First-principles data

* MgLa₂HfO₆ in #146: mBEEF unit cell volume (hexagonal axes, Z = 3) 390.7 Å³
* NaAg₂InCl₆ in #146: LDA volume of the conventional unit cell (hexagonal axes, Z = 3) 667.7 Å³
* MgCdO₂ in #59: GGA-PBEsol unit cell volume 89.82 Å³, number of formula units Z 2, volume per atom 11.23 Å³
* CdZn2O3 in I-4m2: r²SCAN unit cell volume 157.6 Å³, number of atoms in the cell 12
* ZnSn₃O₄ in #25: r2SCAN+D3(BJ) volume of the unit cell (8 atoms) 136.2 Å³
* Mn₂Fe₃Pt₄Ni₃ in #38: MACE-MPA-0 (machine-learned potential) volume of the unit cell 321.4 Å³, number of formula units Z 2, volume per atom 13.39 Å³
* TaNbP₂ in #44: GGA-PBE unit cell volume 127.5 Å³, number of formula units Z 2
* MoOBr₄ in #1: HSE06+D3(BJ) volume of the conventional unit cell (6 atoms) 152.2 Å³
* ZrTi₃Co₄Ni₄Zn₄ in #23: SevenNet-0 (machine-learned potential) (remark: doubtful: it relaxed to a cell whose proportions differ from the given one's by over 8%) volume of the unit cell 411.0 Å³, number of atoms in the cell 32
* YRhPb in #129: HSE03 unit cell volume (6 atoms) 138.4 Å³
* 1T-SnSe₂ in #164: r2SCAN+D3(BJ) unit-cell volume 78.89 Å³, number of formula units Z 1
* Cd5OTe4 in I-4m2: GGA-PBEsol volume of the unit cell (20 atoms) 587.1 Å³
* PbGe in #216: vdW-DF-cx conventional cell volume 262.2 Å³, number of formula units Z 4
* Sc₂Co₃Al in #194: r²SCAN unit cell volume 166.7 Å³, number of formula units Z 2, volume per atom 13.89 Å³
* Ti₂WIn in #123: r2SCAN-L volume of the unit cell 70.12 Å³, number of formula units Z 1
* FePtNi₂ in #25: MACE-MPA-0 (machine-learned potential) cell volume V (8 atoms) 100.2 Å³, volume per atom 12.53 Å³